Computed values

BeZn3Se4 [R3m] | DFT-PBEsol | electron band mass: 0.12 mₑ
F₂Na₂O₅Ta₂ [Ima2, No. 46] | DFT-r2SCAN | density: 5.98 g/cm3 | signed distance to the hull of all other phases (positive above): 24 meV per atom | cohesive energy of the solid: 6.14 eV per atom; vs expt.: F2Na2O5Ta2 (β, C2/m): density 6.02 g/cm³ (direct density measurement)
Mg2GeO4 [Fd-3m], +2.25% biaxial strain in the (001) plane, other dimensions held | DFT-PBEsol | electron band mass: 0.30 mₑ
β-NaS, (112̄0)-oriented surface, t_film = 11.2 Å | DFT-r2SCAN | surface energy γ: 0.47 J m⁻²
Be₂Cu₂Rh [I4/mmm, No. 139] | DFT-r2SCAN | density: 7.89 g/cm3 | signed distance to the hull of all other phases (positive above): 29 meV per atom | cohesive energy of the solid: 4.50 eV per atom | density of states at the Fermi level: 0.21 per eV per atom
LaAu3 [Pmmn] | r2SCAN+rVV10 | signed distance to the hull of all other phases (positive above): 40 meV per atom | density of states at the Fermi level: 0.27 per eV per atom
HP₂Rb₃Zn [Cm, No. 8] | DFT-r2SCAN | density: 2.52 g/cm3 | signed distance to the hull of all other phases (positive above): 74 meV per atom | cohesive energy of the solid: 2.24 eV per atom
HfO₆SrTe [P312, No. 149] | DFT-r2SCAN | density: 6.12 g/cm3 | signed distance to the hull of all other phases (positive above): 14 meV per atom | cohesive energy of the solid: 5.61 eV per atom
boron-doped silicon grown at 720 °C with a dopant concentration of 10^18 cm⁻³ | VASP (PBEsol with hybrid band edges) | log₁₀(p/cm⁻³): 17.95 | log10 concentration at the solubility limit (at./cm³): 18.83 | supersaturation (μ − μ_sat): -0.276 eV
Sb4S3Te3 [Cm], sheet, 2 layers | PBE+D3(BJ) | cleaving energy: 0.50 J m⁻²
BiCdLi₅Sn [R3m, No. 160] | DFT-PBE | E_f: -0.42 eV per atom
NiPdSi₂ [Pmn2₁, No. 31] | DFT-PBEsol | lowest ω_opt(Γ) (< 0 if imaginary): 109.6 1/cm
AlCuTi₂ [I4/mmm, No. 139] | DFT-r2SCAN | volume per atom: 15.0 Å3/atom
BrH₃Sr₂ [P3̄m1, No. 164] | a symmetry test for piezoelectricity | abs(d33): 0.0 pC/N | max. k_t²: 0.0 % | maximum longitudinal piezoelectric strain coefficient: 0.0 pC/N | maximum longitudinal piezoelectric constant e33: 0.00 C m⁻² | largest thin-film transverse piezoelectric coefficient e31,f: 0.00 C m⁻² | piezoelectric voltage coefficient g33 along the direction of its maximum: 0 mV m/N
LaNi₂P₂ [I4/mmm, No. 139] | WC | density of states within about 0.2 eV of the Fermi energy: 0.365 states/eV per atom
Br₃Cl₂O₄Y [P1̄, No. 2] | r2SCAN+rVV10 | net magnetization: 0.00 Bohr magnetons per atom
1T-SSeSn, 2D sheet, 2L | r2SCAN+D3(BJ) (remark: doubtful) | conduction band minimum below the vacuum level: 5.04 eV
B1 CHf, (110)-plane biaxial strain: -0.5% | DFT-PBE | volume per atom: 12.5 Å3/atom
Cl₄Zr [Fdd2, No. 43] | r2SCAN+rVV10 | density: 3.02 g/cm3 | signed distance to the hull of all other phases (positive above): 31 meV per atom | cohesive energy of the solid: 4.38 eV per atom; vs expt.: Cl4Zr (P2/c): density 2.8 g/cm³ (specific gravity), cohesive energy 4.28 eV per atom (heats of formation)
AcO₄P [Cmcm, No. 63] | PET-OMat, Reuss's bound at 300 K (on a structure that the potential relaxed and DFT didn't) | KR (300 K, MLIP): 86 GPa
Al₅NbTiW [P4/mmm, No. 123] | revPBE+SOC | density of states within about 0.2 eV of the Fermi energy: 0.497 states/eV per atom
Cl₄MnRb₄Se [P3m1, No. 156] | r2SCAN+rVV10 | E_f: -1.96 eV per atom
ErNb3C4 [R-3m] | DFT-r2SCAN | density: 8.51 g/cm3 | signed distance to the hull of all other phases (positive above): -2 meV per atom | density of states at the Fermi level: 0.30 per eV per atom
Ba4Bi2O [I4/mmm] | DFT-PBE | density: 6.14 g/cm3 | signed distance to the hull of all other phases (positive above): 7 meV per atom | cohesive energy of the solid: 3.71 eV per atom